DFT results

La3 Li1 Sn1 Te3 (P2₁/m), element: Li / r2SCAN, harmonic, at constant volume / harmonic heat capacity at 298 K by r2SCAN 195.2 J/(mol K)
B2 IrGa / r2SCAN, harmonic, at constant volume / harmonic heat capacity at 298 K by r2SCAN 47.6 J/(mol K)